First-principles data

| Compound | Symmetry | Method | B_0 [GPa] |
|---|---|---|---|
| BaPtTe | P-6m2 | r²SCAN+rVV10 | 66 |
| Ba3Sr2CaS6 (barium strontium calcium sulfide) | C2/m, #12 | r²SCAN+rVV10 | 51 |
| InVF3 (indium vanadium fluoride) | C2/m, #12 | r²SCAN+U+rVV10 | 23 |
| YAlS3 (yttrium aluminum sulfide) | Pnma, #62 | r²SCAN | 90 |